Simulation summary

formula & space group & case & theory & remark & result & experiment \\
\hline
Ti3Si5Ge & C2 & -0.75% uniaxial strain along [100] & DFT-r2SCAN & - & V/N 14.2 Å3/atom & - \\
Cs2KAl3F12 & R-3m & - & DFT-r2SCAN & - & Vzz(Cs) -5.10 ×10²¹ V/m²; (Vxx − Vyy)/Vzz at the Cs site 0.00; absolute value of eQV_zz/h at the cesium nucleus 0.423 MHz; highest Cs NQR frequency 0.091 MHz; Vzz(K) 0.92 ×10²¹ V/m²; (Vxx − Vyy)/Vzz at the K site 0.00 & - \\
M-niobium pentoxide & I4/mmm & Nb 3d5/2 & DFT-HSE06 & - & core-electron binding energy (CEBE) measured from the VB top 203.44 eV & - \\
cubic BaS (100) deposited on tetragonal AlInAs2 (100) [zincblende (110)] & - & - & r2SCAN+rVV10 & - & interface separation energy 0.450 J m-2; shortest nearest-neighbour distance across the interface 2.29 Å; interface dipole -1.85 eV & - \\
SrCO3 (strontium carbonate) & R3m & - & SCAN & - & me* 0.86 m₀ & - \\
BaCu2In & R-3m & - & DFT-r2SCAN & - & n(In 5p) per atom summed over filled states 3.2; mean energy of the filled indium 5p states measured from the Fermi level -2.18 eV & - \\
Ag7In2Ga2 & C2/m & - & DFT-r2SCAN & - & bare plasma frequency ωpl 5.94 eV; rms Fermi velocity ⟨v_F²⟩^(1/2) 9.90 ×10⁵ m/s; electrical resistivity times electron MFP 14.3 ×10⁻¹⁶ Ω m²; min. plasma freq. 5.40 eV; largest intraband plasma frequency 6.72 eV; resistivity × MFP along the best axis 11.6 ×10⁻¹⁶ Ω m² & - \\
BaSr2MgTe4 & Cmmm & - & DFT-HSE06 & - & computed energy band gap 2.29 eV & - \\
F-43m AlP(110) on P-4m2 Si3Ge(112) [diamond structure (110)] & - & - & r2SCAN+rVV10 with HSE06 band edges & - & hole barrier from AlP into Si3Ge -1.42 eV; electron barrier from Si3Ge into AlP 0.0187 eV & - \\
FePd2F8 & C2/m & - & r2SCAN+U & - & computed energy band gap 0.00 eV & - \\
Ni2GaO4(110) slab & Fd-3m & NiO2-terminated, with NiGaO2 beneath & DFT-r2SCAN & - & electron work function 6.08 eV & - \\
BaP & Pbca & - & DFT-HSE06 & - & computed energy band gap 1.20 eV & - \\
Cs3Sc2NpSe6 & C2/m & - & r2SCAN+rVV10 & - & me* 0.58 m₀ & - \\
Mg2Ge3O8 & C2/m & V_O, site 8j at 0.11 0.23 0.87 & r2SCAN with HSE06 band edges & further charges may be stable & full width at half maximum of the emission band at room temperature for hole capture at charge 0 0.76 eV & - \\
Pt4MgGa5 & Cm & - & DFT-r2SCAN & - & DOS within ~0.2 eV of EF 0.242 states/eV per atom & - \\
Ca2Ni4AlP3 & P-4m2 & - & DFT-r2SCAN & - & n(Ni 3d) per atom summed over filled states 8.9; mean energy of the filled nickel 3d states measured from the Fermi level -2.27 eV; n(Al 3p) per atom summed over filled states 2.4; n(P 3p) per atom summed over filled states 4.1; mean energy of the filled phosphorus 3p states measured from the Fermi level -4.38 eV & - \\
Nb2Ir5Al & Pmmm & - & DFT-PBEsol & - & DOS within ~0.2 eV of EF 0.372 states/eV per atom & - \\
monoclinic indium germanate & - & Y_In, 1 in 6 & DFT-HSE06 & - & computed largest Eg near the Fermi energy 4.098 eV; computed E_LUMO − E_HOMO 4.098 eV & undoped In2Ge2O7 (C2/m): band gap 4.43 eV \\
Li2Pt2Sn & P-1 & - & r2SCAN+rVV10 & - & ΔEf -0.62 eV atom⁻¹ & - \\
AgAlSe2O8 & C2/m & - & DFT-HSE06 & - & a 8.236 Å; lattice parameter b 5.300 Å; length of lattice vector c 7.609 Å; crystallographic density Dx 4.210 g/cc; mean NN distance 1.709 Å; conventional unit cell angle β 88.28 deg & - \\
CuAuAg7 & P312 & - & DFT-PBEsol & - & ΔEf 0.01 eV atom⁻¹ & - \\
BaTaF7 & Pa-3 & Hf on Ta's site & r2SCAN with HSE06 band edges & - & (0/-) acceptor level above the valence band 1.92 eV; (0/-) acceptor level below the conduction band 6.14 eV & - \\
BaSr3S4 & P63/mmc & - & DFT (LDA) & doubtful: it includes the strain energy of another functional's geometry & ΔH_mix relative to BaS (P63/mmc) and SrS (P63/mmc) 23.09 meV/atom & - \\
La2Zn5Sn & Amm2 & - & r2SCAN+rVV10 & - & specific surface energy of the easiest face in its most favourable termination 0.79 J m-2 & - \\